First-principles data

La5PtCu2 (space group I4/mcm) was studied in r2SCAN, where its volume of the unit cell equals 881.0 Å³, its number of formula units Z equals 4 and its volume per atom equals 27.53 Å³.
Ge3Si3N8 (space group Pm) was studied in PBE, where its volume of the conventional unit cell equals 162.7 Å³, its number of formula units Z equals 1 and its volume per atom equals 11.62 Å³.